DFT-r2SCAN predicts that intermetallic La3Ru7 (#2) has a ΔH_f of 0.0 eV/atom.
r2SCAN+rVV10 predicts that Fm-3m TiN(100) on Fm-3m TbTe(100) has an ideal work of separation of 1.19 J/m2, a smallest cross-interface atomic separation of 2.39 Å and a work function of TiN minus that of TbTe of -0.472 eV.
PET-OMAD-S (machine-learned potential) predicts that the lutetium scandium indium sulfide LuScIn4S8 (#12) (under biaxial strain of -1% in the (010) plane) has a total energy per atom referenced to zero strain of 1.075 meV per atom and a direction-averaged in-plane stress σ_ip (positive for tension) of -0.651 GPa.
SG4 predicts that ordered Si0.5Sn0.5 (#91) (under +3.6% shear between [100] and [001]) has a computed E_g of 0.0 eV.
Boltzmann equation in the hybrid HSE06 gives the cesium zinc sulfide Cs2Zn3S4 (#72) a relative coherence contribution to the lattice thermal conductivity at 300 K (BTE, HSE06) of 12.23 %, a κ_L anisotropy (max/min) at 300 K from the HSE06 phonon BTE of 2.20, a lattice thermal conductivity along the least conductive direction at 300 K (BTE, HSE06) of 0.76 W m-1 K-1, an average phonon linewidth-to-frequency ratio at 300 K from the Boltzmann transport equation with HSE06 of 3.10 % and a directionally averaged HSE06 κ_L at 300 K of 1.29 W m-1 K-1.
r2SCAN+rVV10 gives Im-3m Ta(100) on Fm-3m GeTe(100) (remark: this method failed a lab check: work of separation) an ideal work of separation of 3.48 J/m2.
DFT-HSE06 gives Cl on Se's site next to interstitial H in 2H-WSe2 (P63/mmc) a complex binding energy (energy released on pairing) for (Cl_Se-H_i)•• from Cl_Se• + H_i• of -0.48 eV, a complex binding energy (energy released on pairing) for (Cl_Se-H_i)• from Cl_Se• + H_i× of 0.14 eV, a complex binding energy (energy released on pairing) for (Cl_Se-H_i)× from Cl_Se× + H_i× of 0.82 eV and a complex binding energy (energy released on pairing) for (Cl_Se-H_i)′ from Cl_Se× + H_i× + e⁻ of 0.96 eV.
r2SCAN+rVV10 and r2SCAN predicts that K2Se3 (Cmc21) has a maximum thickness-shear-mode (TSM) coupling coefficient k² of 4.0 %, a largest effective e_31 of a substrate-clamped film of 0.26 C/m² and a max. energy harvesting FoM of 0.88 GPa.